First-principles data

Q: What does r2SCAN+U+rVV10 give for Co2(TeO3)Cl2 (P2_1/m, No. 11)?
A: The Curie Weiss temperature is -57 K.

Task: estimate the r2SCAN+rVV10 result for C10H14MnN4O8 (P-1, No. 2).
Answer: Curie Weiss temperature -0.60 K

Task: estimate the r2SCAN meta-GGA result for LiGdSe2 (R-3m).
Answer: Curie Weiss temperature -9.4 K

Task: estimate the r2SCAN+U result for Ni3OF5 (P2/m, No. 10).
Answer: Curie Weiss temperature 143 K

Q: What does r2SCAN meta-GGA give for MnV2S4 (C2/m)?
A: The Curie Weiss temperature is -108 K.

Q: What does r2SCAN meta-GGA give for Ti2In5 (P4/mbm, No. 127)?
A: The Curie Weiss temperature is 83 K.

Q: What does r2SCAN+U give for KZrVF7 (Pnna, No. 52)?
A: The Curie Weiss temperature is 0.24 K.

Task: estimate the r2SCAN meta-GGA result for Co2NiAlC (P4/mmm) (remark: With all its spins parallel, the crystal lies 20 meV per spin above this order in r2SCAN, which is far more than in the model. So its spins don't follow the model, and none of these values can be relied on).
Answer: Curie Weiss temperature 368 K